{"compound": "MgInSbTe", "space_group": "Pmn21", "method": "r²SCAN", "mean atomic volume [Å³ per atom]": 35}
{"compound": "1T-zirconium(IV) sulfide", "method": "r²SCAN+rVV10", "mean atomic volume [Å³ per atom]": 23}
{"compound": "orthorhombic In3GaAs2Sb2", "space_group": "No. 25", "method": "GAM", "mean atomic volume [Å³ per atom]": 33}
{"compound": "orthorhombic Rb4IBr3F4", "space_group": "No. 38", "method": "HSE", "mean atomic volume [Å³ per atom]": 29}